Calculated properties

DFT-HSE06 gives Ga2Al5IrO12 (P-1) a volume of the conventional unit cell of 397.6 Å³ and a number of formula units Z of 2.
WC gives BaGa2 (I41/amd) a unit cell volume (12 atoms) of 331.4 Å³.
DFT-r2SCAN gives LaNi2B2C (lanthanum nickel borocarbide) (I4/mmm) a unit cell volume (12 atoms) of 139.6 Å³ and a volume per atom of 11.63 Å³.
PET-OMAD-S (machine-learned potential) predicts that Ta5Se4 (I4/m) has a volume of the unit cell (18 atoms) of 324.5 Å³.
DFT-r2SCAN gives Cs2Rb2Cd4Sb3As (I4mm) a unit cell volume (24 atoms) of 835.7 Å³.
PET-MAD-S 1.6 (machine-learned potential) predicts that Hf3MoN3 (R3m) has a unit cell volume (hexagonal axes) of 264.4 Å³ and a number of formula units Z of 3.
EAM (force field) gives CoAgCu (P3m1) (remark: not the ground state) a cell volume of 41.08 Å³ and a number of atoms in the cell of 3.
MACE-MPA-0 (machine-learned potential) predicts that CaHfPb2O6 (P4mm) has a unit-cell volume (Z = 1) of 150.4 Å³.
r²SCAN+rVV10 gives LiGe3SbTe5 (R3m) a unit-cell volume (hexagonal axes, Z = 3) of 823.2 Å³ and a volume per atom of 27.44 Å³.
vdW-DF3-opt2 gives RbKAg2Te2 (P-3m1) a unit-cell volume (6 atoms) of 194.2 Å³ and a volume per atom of 32.37 Å³.
DFT (LDA) gives SrAuSn (P4/nmm) a volume of the conventional unit cell (6 atoms) of 159.3 Å³.
r²SCAN+U predicts that Pb2MnReO6 (I4mm) has a unit-cell volume of 278.6 Å³, a number of formula units Z of 2 and a volume per atom of 13.93 Å³.
PET-OMAD-S (machine-learned potential) gives TlAg3Se2 (C2/m) a volume of the unit cell of 540.2 Å³ and a number of formula units Z of 4.
DFT-r2SCAN predicts that Ba2CrO3F (P4/nmm) has a conventional cell volume of 218.0 Å³, a number of atoms in the cell of 14 and a volume per atom of 15.57 Å³.
PW91 predicts that BaSrHf2O6 (P4/mmm) has a unit cell volume of 144.9 Å³, a number of formula units Z of 1 and a volume per atom of 14.49 Å³.
rVV10 gives TaS3 (tantalum trisulfide) (Cmcm) a unit cell volume of 303.4 Å³ and a number of atoms in the cell of 16.
r²SCAN+U gives Cs23Ti12O35 (Cm) a volume of the conventional unit cell (Z = 2) of 3276 Å³ and a volume per atom of 23.40 Å³.
vdW-DF2 gives PtSeTe (P3m1) (remark: doubtful: it relaxed to a cell whose proportions differ from the given one's by over 8%) a unit cell volume of 80.98 Å³, a number of formula units Z of 1 and a volume per atom of 26.99 Å³.
DFT-r2SCAN predicts that ZrPd5As (P4/mmm) has a volume of the conventional unit cell (7 atoms) of 114.5 Å³.
DFT-r2SCAN gives Ba4Sr4CaCd3Mo4O24 (P-1) a conventional cell volume (40 atoms) of 564.8 Å³.
r²SCAN+D4 gives SiHI2F (P21/m) a cell volume V (Z = 2) of 297.7 Å³.
PET-OMat-S (machine-learned potential) gives Mn3Co (P4/mmm) a unit cell volume of 47.61 Å³ and a number of formula units Z of 1.
PBE+D3(BJ) gives InGaN2 (Cm) a unit cell volume of 220.0 Å³ and a number of atoms in the cell of 16.
DFT-PBEsol predicts that Mo2FeB2 (P4/mbm) has a unit cell volume of 102.2 Å³ and a number of atoms in the cell of 10.
CHGNet 0.3.0 (machine-learned potential) gives ThRu2Ge2 (I4/mmm) a cell volume V (Z = 2) of 184.7 Å³ and a volume per atom of 18.47 Å³.
DFT-PBE predicts that CoO2 (cobalt dioxide) (P-3m1) has a unit cell volume of 36.09 Å³ and a number of formula units Z of 1.
DFT-r2SCAN predicts that Be2Si (Fm-3m) has a conventional cell volume (12 atoms) of 147.7 Å³ and a volume per atom of 12.31 Å³.
PET-MAD-S 1.6 (machine-learned potential) gives Ag9Li (Pmmm) a volume of the conventional unit cell (10 atoms) of 172.1 Å³ and a volume per atom of 17.21 Å³.
DFT-r2SCAN predicts that Pt2Pd3Si4 (P3m1) has a cell volume V (Z = 1) of 145.3 Å³.
DFT-PBEsol predicts that AuInSn2 (P-3m1) has a unit-cell volume of 102.7 Å³, a number of atoms in the cell of 4 and a volume per atom of 25.69 Å³.
DFT-r2SCAN gives Ni3Au8 (C2/m) a unit cell volume of 344.7 Å³ and a number of formula units Z of 2.
r²SCAN+rVV10 predicts that Fr2KScI6 (Fm-3m) has a volume of the conventional unit cell of 1852 Å³, a number of formula units Z of 4 and a volume per atom of 46.30 Å³.